Computed values

Q: What does r2SCAN+rVV10 give for TaGe₂(10-11) (P6₂22) grown on AlN(10-10) (P6₃mc), fit 2 (remark: this method failed a lab check: work of separation)?
A: The W_sep is 1.60 J/m2.

Q: What does r2SCAN+rVV10 give for Na2Tl2P2S6 (C2/m)?
A: The ΔE_hull is 15 meV/atom, the cohesion energy is 3.45 eV per atom, the mass density is 3.90 g/cm³ and the formation energy with SOC is -0.712 eV per atom.

Task: estimate the r2SCAN result for Y2Ag5 (Ibam).
Answer: imaginary dielectric function ε_2 (interband only) at 3 eV 7.1 and imaginary dielectric function ε_2 (interband only) at 5 eV 6.4

Q: What does r2SCAN give for LaNbB4 (P6/mmm)?
A: The reflectance at 450 nm is 57 %, the reflectance at 550 nm is 53 %, the reflectance at 633 nm is 55 % and the reflectance at 650 nm is 55 %.

Task: estimate the r2SCAN result for type-II clathrate Si (absolute temperature 600 K).
Answer: lattice thermal conductivity 26 W/m·K, lattice thermal conductivity without isotope scattering 26 W/m·K, lattice thermal conductivity at a grain size of 100 nm 8.0 W/m·K, lattice thermal diffusivity (D_lat) 15 mm²/s, C_V 1.68 MJ/(m³ K) and heat-capacity-weighted phonon–phonon linewidth in per cent of frequency 0.66

Q: What does HSE06 give for MgHgSe2 (Cm)?
A: The theoretical minimum direct band gap is 1.50 eV, the theoretical band gap with SOC is 1.41 eV and the theoretical direct band gap with SOC is 1.41 eV.

Q: What does HSE06+BSE give for CNH6F (R3m)?
A: The E_B of the lowest-lying direct exciton is 1.975 eV, the energy of the lowest optically active exciton is 6.511 eV and the n at 589 nm including e–h interaction is 1.482.

Task: estimate the r2SCAN result for Ni4Zn5 (I4/mmm).
Answer: density of states at the Fermi level 0.52 per eV per atom

Task: estimate the PET-OMat-S (machine-learned potential) result for a neutral Sr-site vacancy (10-fold site) in Au₂Sr₄N (I4/mmm, No. 139) (pure-element reservoirs, 35-atom supercell).
Answer: E_form 1.40 eV

Q: What does r2SCAN give for Fe₅MnTa₂B₂ (P4/mbm, No. 127)?
A: The formation energy from the elements is -0.21 eV per atom.

Q: What does LDA give for PtNiRh₂Ge₂ (P-4m2, No. 115)?
A: The DOS within ~0.4 eV of E_F is 0.444 states/eV per atom.

Task: estimate the r2SCAN result for Dy₄O₄Se₃ (Amm2, No. 38).
Answer: formation energy from the elements -3.15 eV per atom

Q: What does r2SCAN+U shifted to the HSE06 gap give for PtCoAgO₄ (Imma, No. 74)?
A: The long-wavelength index of refraction is 2.68, the ε_∞ is 7.16, the refractive index at a wavelength of 589 nm is 2.94, the optical anisotropy Δn in the long-wavelength limit is 0.194, the birefringence at 589 nm is 0.241 and the direct absorption onset at α = 1 μm⁻¹ is 2.58 eV.

Measurements on bulk TeO2 (amorphous) find an optical gap of 3.79 eV (bulk glass).
Task: estimate the HISS result for a (100)-oriented surface of γ-TeO₂ (4.3-Å-thick slab).
Answer: theoretical band gap E_g 5.49 eV

Q: What does r2SCAN+U give for Au2RuO6 (P-4n2)?
A: The total magnetic moment per atom is 0.00 μ_B/atom.

Q: What does PET-OMat-S (machine-learned potential) give for MnCrV₆ (Cmmm, No. 65)?
A: The Hill-averaged shear modulus G_H is 42.93 GPa, the VRH-averaged elastic modulus E is 120.0 GPa, the Poisson's ratio ν_H in the Hill approximation is 0.397, the polycrystalline longitudinal elastic wave velocity v_l is 6.126 km s⁻¹, the shear sound speed (polycrystalline) is 2.528 km s⁻¹ and the Debye temperature from elastic wave velocities is 364.6 K.

Q: What does PBEsol give for Cr replacing Ru in tetragonal RuSrO₃ (I4/mcm, No. 140) (1 out of 8)?
A: The DOS within ~0.4 eV of E_F is 0.594 states/eV per atom, the spin polarisation in the vicinity of the Fermi level is 3.19 %, the net spin magnetisation per cell is 12.58 μB and the highest spin magnetic moment among all atomic sites is 1.751 μB.

Q: What does r2SCAN+rVV10 give for Ta₂CuF₁₂ (P-1, No. 2)?
A: The ∂E_g/∂p is -47.3 meV/GPa, the theoretical ∂E_g/∂(ln V) is 1.15 eV, the theoretical rate of change of the minimum vertical gap with the natural logarithm of volume is 1.14 eV, the logarithmic derivative of the magnetic moment with respect to volume is 0.02 and the B is 24.4 GPa.

Q: What does r2SCAN give for CaMgAu5 (I-4m2)?
A: The unscreened Drude plasma frequency ħω_p is 5.20 eV, the minimum unscreened plasma energy over polarizations is 4.98 eV, the −Re(ε)/Im(ε) at a wavelength of 633 nm is 0.70, the solar absorptance of an opaque sample is 31 %, the visible light transmission (VLT) through a 10 nm film is 31 % and the spectral width of the indefinite-permittivity range is 0.00 eV.

Q: What does r2SCAN give for Hf₃CN₂ (Immm, No. 71)?
A: The spectral width of the indefinite-permittivity range is 0.00 eV and the interband ε_2 averaged over 800–2500 nm is 13.

Task: estimate the r2SCAN+U result for Ca2NiTiO6 (R-3) (at 300 K).
Answer: lattice thermal conductivity 3.0 W/m·K, lattice thermal conductivity without isotope scattering 3.0 W/m·K, lattice thermal conductivity at a grain size of 100 nm 2.9 W/m·K, lattice thermal diffusivity (D_lat) 0.98 mm²/s, C_V 3.04 MJ/(m³ K) and heat-capacity-weighted phonon–phonon linewidth in per cent of frequency 4.4

Task: estimate the HSE06 result for NbGdSrBaO₆ (P-1, No. 2).
Answer: theoretical minimum direct band gap 4.62 eV

Task: estimate the r2SCAN+rVV10 result for Sr2PdGa (R3m).
Answer: formation energy from the elements -0.55 eV per atom

Task: estimate the AM05 result for Ni₂Co₃Ru₃ (Immm, No. 71).
Answer: total magnetic moment per atom 0.40 μ_B/atom